* monoclinic La5Cu2Zn5 [C2/m]: r²SCAN energy above the convex hull 68 meV atom⁻¹, E_coh per atom 3.14 eV per atom, DOS at the Fermi level 0.95 per eV per atom, band value of the electronic specific heat coefficient 26.8 mJ/(mol K²), density 6.45 g/cm^3
* orthorhombic SrCu2Ga2Al [Cmcm]: r²SCAN energy above the convex hull 46 meV atom⁻¹, E_coh per atom 3.52 eV per atom, DOS at the Fermi level 0.20 per eV per atom, band value of the electronic specific heat coefficient 2.82 mJ/(mol K²), density 5.88 g/cm^3
* orthorhombic MgAg6Zn6 [Immm]: r²SCAN energy above the convex hull 8 meV atom⁻¹, E_coh per atom 2.21 eV per atom, DOS at the Fermi level 0.27 per eV per atom, band value of the electronic specific heat coefficient 8.3 mJ/(mol K²), density 8.41 g/cm^3
* rhombohedral NiTi3S6 [R-3]: r²SCAN energy above the convex hull 0.0 meV atom⁻¹, E_coh per atom 5.04 eV per atom, DOS at the Fermi level 0.43 per eV per atom, band value of the electronic specific heat coefficient 10.0 mJ/(mol K²), density 3.81 g/cm^3 [experiment: Ni0.3333TiS2 (alloy): Sommerfeld coefficient 10 mJ/(mol K²)]
* monoclinic LaRhGa2 [P21/m]: r²SCAN energy above the convex hull 55 meV atom⁻¹, E_coh per atom 4.58 eV per atom, DOS at the Fermi level 0.51 per eV per atom, band value of the electronic specific heat coefficient 4.84 mJ/(mol K²), density 7.88 g/cm^3
* orthorhombic VMo11 [Immm]: r²SCAN energy above the convex hull 0.0 meV atom⁻¹, E_coh per atom 5.59 eV per atom, DOS at the Fermi level 0.50 per eV per atom, band value of the electronic specific heat coefficient 14.2 mJ/(mol K²), density 9.92 g/cm^3
* orthorhombic Y6InAl5 [Immm]: r²SCAN energy above the convex hull 58 meV atom⁻¹, E_coh per atom 4.21 eV per atom, DOS at the Fermi level 0.34 per eV per atom, band value of the electronic specific heat coefficient 9.7 mJ/(mol K²), density 4.53 g/cm^3
* monoclinic CdInSiF6 [C2]: r²SCAN energy above the convex hull 53 meV atom⁻¹, E_coh per atom 4.19 eV per atom, DOS at the Fermi level 0.05 per eV per atom, band value of the electronic specific heat coefficient 1.17 mJ/(mol K²), density 4.84 g/cm^3